Crystal	Symmetry	Case	Theory	Remark	Result
rocksalt MgO	-	H_i-N_O complex	PBE0	-	transition level above valence band (+1/0) 1.16 eV; transition level above valence band (0/-2) 6.67 eV
Hf(HPO4)2·H2O	P21/c	Cl on O's site, site 4e at 0.27 0.72 0.77	DD-RSH-CAM	-	transition level above valence band (+1/-1) 6.29 eV; transition level below conduction band (+1/-1) 4.22 eV
monoclinic Na5Hf2F13	C2/m, No. 12	Sc_Hf	r²SCAN with HSE06 band edges	further charges may be stable	transition level above valence band (0/-1) 3.47 eV; transition level below conduction band (0/-1) 5.55 eV
amorphous TiO2	-	C_i, average over sites	r2SCAN	the same calculation in HSE06 failed its lab check; a learned potential made the glass	transition level above valence band (+4/+3) 2.75 eV; transition level above valence band (+3/+2) 2.09 eV
2H-AlN	-	Co_i	DD-RSH-CAM	further charges may be stable	transition level above valence band (+2/+1) 2.88 eV; transition level below conduction band (+2/+1) 3.59 eV; transition level above valence band (+1/-2) 6.31 eV; transition level below conduction band (+1/-2) 0.16 eV
xenotime YPO4	I41/amd	interstitial Y	r²SCAN with HSE06 band edges	-	transition level above valence band (+3/+1) 4.01 eV; transition level below conduction band (+3/+1) 3.81 eV; transition level above valence band (+1/-1) 5.28 eV; transition level below conduction band (+1/-1) 2.54 eV; transition level above valence band (-1/-3) 6.36 eV
cubic ordered Mg0.25Cd0.75Se	P-43m, No. 215	Ni_Mg	r²SCAN+rVV10 with HSE06 band edges	-	transition level above valence band (+1/0) 0.36 eV; transition level below conduction band (+1/0) 1.68 eV; transition level above valence band (0/-1) 1.99 eV; transition level below conduction band (0/-1) 0.05 eV
Bi2(SeO3)2(SeO4)	C2/c	interstitial H	HSE06	-	transition level above valence band (+1/-1) 2.55 eV; transition level below conduction band (+1/-1) 2.44 eV
KCaF3	Pnma	La on Ca's site	r²SCAN with HSE06 band edges	-	transition level above valence band (+1/0) 8.10 eV; transition level below conduction band (+1/0) 0.86 eV; transition level above valence band (0/-1) 8.80 eV; transition level below conduction band (0/-1) 0.16 eV
monoclinic As2Se3	C2/m, No. 12	V_Se, Wyckoff site 4i, x = 0.47, y = 0, z = 0.71	DD-RSH-CAM	further charges may be stable	transition level above valence band (+2/0) 0.62 eV; transition level below conduction band (+2/0) 0.28 eV
Ca2B6O11	P21/c	O vacancy, site 4e at 0.07 0.2 0.15	HSE06	-	transition level above valence band (+2/0) 3.84 eV; transition level below conduction band (+2/0) 3.68 eV
monoclinic BiRuSe	P21/c, No. 14	F_Se	r²SCAN with HSE06 band edges	-	transition level above valence band (+1/-1) 0.69 eV; transition level below conduction band (+1/-1) 0.26 eV
monoclinic ZnC2O4	P21/c, No. 14	Cl_O, 4e site (0.2, 0.2, 0.82)	r²SCAN with HSE06 band edges	-	transition level above valence band (+1/0) 3.10 eV; transition level below conduction band (+1/0) 2.09 eV; transition level above valence band (0/-1) 4.38 eV; transition level below conduction band (0/-1) 0.81 eV
MgCN2	R-3m	Sc on Mg's site	HSE06	further charges may be stable	transition level above valence band (+1/-1) 3.84 eV; transition level below conduction band (+1/-1) 1.24 eV; transition level above valence band (-1/-2) 4.62 eV; transition level below conduction band (-1/-2) 0.46 eV
trigonal ordered Mg0.5Zn0.5O	P3m1, No. 156	N_O, 1a (0, 0, 0.61)	HSE06	-	transition level above valence band (+1/0) 0.50 eV; transition level below conduction band (+1/0) 3.03 eV; transition level above valence band (0/-1) 2.00 eV; transition level below conduction band (0/-1) 1.54 eV
monoclinic HfO2	-	V_Hf	r²SCAN with HSE06 band edges	further charges may be stable	transition level above valence band (+1/0) 0.58 eV; transition level below conduction band (+1/0) 5.11 eV; transition level above valence band (0/-3) 1.76 eV; transition level below conduction band (0/-3) 3.93 eV; transition level above valence band (-3/-4) 2.09 eV; transition level below conduction band (-3/-4) 3.60 eV